## MgAl₅S₈ (F-43m)
r2SCAN results
colour CIELAB (L*): 40
colour CIELAB (a*): -7
colour CIELAB (b*): -10
colour CIELAB (C*): 12

## TiCoRhGe (F-43m)
r2SCAN results
colour CIELAB (L*): 79
colour CIELAB (a*): -6
colour CIELAB (b*): 2
colour CIELAB (C*): 6

## TaNbMnRu (P4mm)
r2SCAN results
colour CIELAB (L*): 79
colour CIELAB (a*): -1
colour CIELAB (b*): -4
colour CIELAB (C*): 4

## La₂NiGa (P2₁/m)
r2SCAN results
colour CIELAB (L*): 78
colour CIELAB (a*): 0.00
colour CIELAB (b*): 1
colour CIELAB (C*): 1

## MgZr₅Rh₆ (Immm)
r2SCAN results
colour CIELAB (L*): 70
colour CIELAB (a*): 3
colour CIELAB (b*): 0.00
colour CIELAB (C*): 3

## Sc₃PtGa₃ (C2/m)
r2SCAN results
colour CIELAB (L*): 75
colour CIELAB (a*): 0.00
colour CIELAB (b*): 7
colour CIELAB (C*): 7

## Ru₇B₃ (P6₃mc)
r2SCAN results
colour CIELAB (L*): 85
colour CIELAB (a*): 2
colour CIELAB (b*): 8
colour CIELAB (C*): 8

## Ti₄TaRh₅ (P4/mmm)
r2SCAN results
colour CIELAB (L*): 77
colour CIELAB (a*): 1
colour CIELAB (b*): 2
colour CIELAB (C*): 2

## CaRh₆SiAs₃ (P-6m2)
r2SCAN results
colour CIELAB (L*): 76
colour CIELAB (a*): 2
colour CIELAB (b*): -2
colour CIELAB (C*): 3

## Y₃TiNi₈ (R3m)
r2SCAN results
colour CIELAB (L*): 83
colour CIELAB (a*): 2
colour CIELAB (b*): 6
colour CIELAB (C*): 6

## Ni₂Ga₂Ge (P-3m1)
r2SCAN results
colour CIELAB (L*): 78
colour CIELAB (a*): 2
colour CIELAB (b*): 3
colour CIELAB (C*): 4

## ZnTi₅N₆ (C2/m)
r2SCAN results
colour CIELAB (L*): 57
colour CIELAB (a*): 24
colour CIELAB (b*): 4
colour CIELAB (C*): 24

## Y₂Pd₂Pt₄Si (I4/mmm)
r2SCAN results
colour CIELAB (L*): 80
colour CIELAB (a*): -1
colour CIELAB (b*): 2
colour CIELAB (C*): 2

## Mg₂Cu₃Ge (P6₃/mmc)
r2SCAN results
colour CIELAB (L*): 84
colour CIELAB (a*): -4
colour CIELAB (b*): 1
colour CIELAB (C*): 5

## HfPdPtCu (I-4m2)
r2SCAN results
colour CIELAB (L*): 76
colour CIELAB (a*): 2
colour CIELAB (b*): -3
colour CIELAB (C*): 4

## Ti₄InC₂Bi (P-6m2)
r2SCAN results
colour CIELAB (L*): 77
colour CIELAB (a*): 1
colour CIELAB (b*): 9
colour CIELAB (C*): 10

## Rh₅PdZn₆ (Cmmm)
r2SCAN results
colour CIELAB (L*): 77
colour CIELAB (a*): -1
colour CIELAB (b*): 0.00
colour CIELAB (C*): 1

## ZrTi₂Mn (Immm)
r2SCAN results
colour CIELAB (L*): 81
colour CIELAB (a*): 0.00
colour CIELAB (b*): 0.00
colour CIELAB (C*): 0.00

## Fr3Sn2Br9 (P-3m1)
r2SCAN+rVV10 results
colour CIELAB (L*): 38
colour CIELAB (a*): -9
colour CIELAB (b*): -1
colour CIELAB (C*): 9

## PtGa (Pnma)
r2SCAN results
colour CIELAB (L*): 77
colour CIELAB (a*): 1
colour CIELAB (b*): 0.00
colour CIELAB (C*): 1

## SrAg3Al3 (P21/m)
r2SCAN results
colour CIELAB (L*): 84
colour CIELAB (a*): 0.00
colour CIELAB (b*): -1
colour CIELAB (C*): 1

## Hg₃SeS₂ (Cmc2₁)
r2SCAN+rVV10 results
colour CIELAB (L*): 59
colour CIELAB (a*): -2
colour CIELAB (b*): -2
colour CIELAB (C*): 2

## Sr₂Pt₄ZnSb₃ (P-4m2)
r2SCAN results
colour CIELAB (L*): 77
colour CIELAB (a*): -2
colour CIELAB (b*): 5
colour CIELAB (C*): 5

## NiCuAl (Pnma)
r2SCAN results
colour CIELAB (L*): 81
colour CIELAB (a*): -3
colour CIELAB (b*): 12
colour CIELAB (C*): 12

## LaPd₉Sn₂ (P4/mmm)
r2SCAN results
colour CIELAB (L*): 82
colour CIELAB (a*): -2
colour CIELAB (b*): 4
colour CIELAB (C*): 5

## SrAu₁₀Ga₂ (Fmmm)
r2SCAN results
colour CIELAB (L*): 89
colour CIELAB (a*): -2
colour CIELAB (b*): 9
colour CIELAB (C*): 9

## ordered AgGa₀.₂₅Al₀.₇₅ (C2/m)
r2SCAN results
colour CIELAB (L*): 89
colour CIELAB (a*): 1
colour CIELAB (b*): 1
colour CIELAB (C*): 1

## Zr₂IrZn₁₆ (R3m)
r2SCAN results
colour CIELAB (L*): 77
colour CIELAB (a*): 3
colour CIELAB (b*): 2
colour CIELAB (C*): 3

## Ca₂RhIrSn₄ (Amm2)
r2SCAN results
colour CIELAB (L*): 73
colour CIELAB (a*): 1
colour CIELAB (b*): 0.00
colour CIELAB (C*): 1

## Ca₂Cu₄GaSi₃ (P-4m2)
r2SCAN results
colour CIELAB (L*): 80
colour CIELAB (a*): -4
colour CIELAB (b*): 16
colour CIELAB (C*): 17

## ZrRh4Zn2In (P4/mmm)
r2SCAN results
colour CIELAB (L*): 77
colour CIELAB (a*): 1
colour CIELAB (b*): 0.00
colour CIELAB (C*): 1

## Mg₂Ir₃Sn (Cmmm)
r2SCAN results
colour CIELAB (L*): 76
colour CIELAB (a*): 1
colour CIELAB (b*): 3
colour CIELAB (C*): 3